Task: estimate the r²SCAN result for LiNdP4O12 in C2/c.
Answer: average second-order on-site IFC of Li atoms 70 N/m, average second-order on-site IFC of Nd atoms 215 N/m, average second-order on-site IFC of P atoms 1040 N/m and average second-order on-site IFC of O atoms 391 N/m

Q: What does r2SCAN+U give for Fe2GeO4 in I41/a?
A: The average second-order on-site IFC of Fe atoms is 167 N/m, the average second-order on-site IFC of Ge atoms is 514 N/m and the average second-order on-site IFC of O atoms is 218 N/m.

Task: estimate the r²SCAN result for Ba5V3O12F in P63/m.
Answer: average second-order on-site IFC of Ba atoms 99 N/m, average second-order on-site IFC of V atoms 825 N/m, average second-order on-site IFC of O atoms 219 N/m and average second-order on-site IFC of F atoms 51 N/m

Task: estimate the r2SCAN+rVV10 result for LaBiIn2Te4 in P2/m.
Answer: average second-order on-site IFC of La atoms 90 N/m, average second-order on-site IFC of Bi atoms 44 N/m, average second-order on-site IFC of In atoms 26 N/m and average second-order on-site IFC of Te atoms 55 N/m

Q: What does r²SCAN give for AlSnO(BO3) in Pnma?
A: The average second-order on-site IFC of Al atoms is 326 N/m, the average second-order on-site IFC of Sn atoms is 177 N/m, the average second-order on-site IFC of B atoms is 624 N/m and the average second-order on-site IFC of O atoms is 333 N/m.

Q: What does r²SCAN give for Nb2RuPtSn2 in I-42d?
A: The average second-order on-site IFC of Nb atoms is 202 N/m, the average second-order on-site IFC of Ru atoms is 245 N/m, the average second-order on-site IFC of Pt atoms is 220 N/m and the average second-order on-site IFC of Sn atoms is 187 N/m.

Q: What does r2SCAN+rVV10 give for BaCa2P2 in P-3m1?
A: The average second-order on-site IFC of Ba atoms is 57 N/m, the average second-order on-site IFC of Ca atoms is 85 N/m and the average second-order on-site IFC of P atoms is 84 N/m.

Q: What does r²SCAN give for YZn12 in I4/mmm?
A: The average second-order on-site IFC of Y atoms is 110 N/m and the average second-order on-site IFC of Zn atoms is 83 N/m.

Q: What does r2SCAN+rVV10 give for C2H4LiNaO5 in P-1?
A: The average second-order on-site IFC of Na atoms is 60 N/m, the average second-order on-site IFC of Li atoms is 86 N/m, the average second-order on-site IFC of H atoms is 232 N/m, the average second-order on-site IFC of C atoms is 922 N/m and the average second-order on-site IFC of O atoms is 445 N/m.

Task: estimate the r2SCAN+rVV10 result for LaAgMgTe3 in P21/m.
Answer: average second-order on-site IFC of Ag atoms 62 N/m, average second-order on-site IFC of La atoms 87 N/m, average second-order on-site IFC of Mg atoms 45 N/m and average second-order on-site IFC of Te atoms 80 N/m

Q: What does r²SCAN give for Ge2SiO6 in C2/c?
A: The average second-order on-site IFC of Ge atoms is 632 N/m, the average second-order on-site IFC of Si atoms is 740 N/m and the average second-order on-site IFC of O atoms is 347 N/m.

Q: What does r2SCAN+U give for La2FeAlO6 in R-3?
A: The average second-order on-site IFC of La atoms is 180 N/m, the average second-order on-site IFC of Fe atoms is 270 N/m, the average second-order on-site IFC of Al atoms is 299 N/m and the average second-order on-site IFC of O atoms is 181 N/m.